DFT results

* ScAl(BO<sub>3</sub>)<sub>2</sub> (space group P2/c, no. 13): DFT-r2SCAN cell volume V (20 atoms) 179.4 Å³
* ScTaB<sub>2</sub> (space group Pmn2<sub>1</sub>, no. 31): PET-OMat-S (machine-learned potential) cell volume (Z = 2) 96.81 Å³
* Sc<sub>2</sub>AsSe (space group P4/mmm, no. 123): DFT-r2SCAN cell volume V 81.48 Å³, number of formula units Z 1
* Mn<sub>4</sub>AgC<sub>2</sub>As (space group P-6m2, no. 187): DFT-PBEsol cell volume V (8 atoms) 89.83 Å³
* Co2NiPt3Cu6 (space group C2/m): DFT-PBEsol unit cell volume 295.8 Å³, number of atoms in the cell 24
* TaAuCuZn (space group F-43m): DFT (LDA) unit cell volume (16 atoms) 232.8 Å³
* FrCs<sub>3</sub>I<sub>4</sub> (space group Cmmm, no. 65): r2SCAN+D3(BJ)-ATM volume of the conventional unit cell 936.1 Å³, number of atoms in the cell 16
* TlMnTeO6 (space group P312): DFT-r2SCAN unit cell volume (Z = 1) 116.9 Å³